According to r2SCAN, PbAl2S4 [Cccm, no. 66] has an E_above_hull of 12 meV per atom, a cohesion energy of 4.24 eV/atom, a mass per unit volume of 3.95 g cm⁻³ and a ΔEf with SOC of -1.081 eV/atom. Experimentally, PbAl2S4 (tetragonal) has a density of 4.08 g/cm³ (X-ray density).

According to r2SCAN+rVV10, C26H12N4S2 [P-1, no. 2] has an E_above_hull of 312 meV per atom, a cohesion energy of 5.60 eV/atom and a mass per unit volume of 1.55 g cm⁻³.

According to r2SCAN+U, Tl2Ra2Ca3Cu4O12 [I4/mmm, no. 139] (remark: One compound that might be among its lowest competing phases, Tl7Ra8Ca8Cu12O39 (structure by analogy, space group I4/mmm, with 74 atoms in its primitive cell), went uncalculated, so the energy above the hull may be too low) has an E_above_hull of 16 meV per atom.

According to r2SCAN+rVV10, Na4Dy3ScTe8 [R-3m, no. 166] (remark: 4f levels left out) has an E_above_hull of 5 meV per atom, a mass per unit volume of 5.63 g cm⁻³ and a ΔEf with SOC of -1.510 eV/atom.

According to r2SCAN+rVV10, K2CaMgP2 [Ibam] has an E_above_hull of 14 meV per atom, a cohesion energy of 3.04 eV/atom and a mass per unit volume of 2.05 g cm⁻³.

According to r2SCAN+rVV10, C18H28N4O2S2Si [P-1, no. 2] has an E_above_hull of 172 meV per atom, a cohesion energy of 4.58 eV/atom and a mass per unit volume of 1.38 g cm⁻³.

According to r2SCAN+U, PbNiIn2O6 [R3, no. 146] has an E_above_hull of 41 meV per atom, a mass per unit volume of 7.91 g cm⁻³ and a ΔEf with SOC of -1.478 eV/atom.

According to r2SCAN, RbNaOsF6 [P312, no. 149] has an E_above_hull of 50 meV per atom, a cohesion energy of 4.15 eV/atom, a mass per unit volume of 4.11 g cm⁻³ and a ΔEf with SOC of -2.469 eV/atom.

According to r2SCAN+rVV10, Ba8RuAg2 [C2/m, no. 12] has an E_above_hull of 90 meV per atom, a cohesion energy of 2.80 eV/atom and a mass per unit volume of 4.42 g cm⁻³.

According to r2SCAN+rVV10, Hg3BeSe4 [I-42m] has an E_above_hull of 38 meV per atom, a cohesion energy of 2.50 eV/atom, a mass per unit volume of 7.59 g cm⁻³ and a ΔEf with SOC of -0.398 eV/atom.

According to r2SCAN+rVV10, Pb7SeBr12 [R-3, no. 148] has an E_above_hull of 58 meV per atom, a cohesion energy of 3.07 eV/atom, a mass per unit volume of 5.65 g cm⁻³ and a ΔEf with SOC of -0.863 eV/atom.

According to r2SCAN+rVV10, CsHgPuSe3 [Cmcm, no. 63] has an E_above_hull of 0.0 meV per atom, a cohesion energy of 3.57 eV/atom, a mass per unit volume of 7.11 g cm⁻³ and a ΔEf with SOC of -1.336 eV/atom.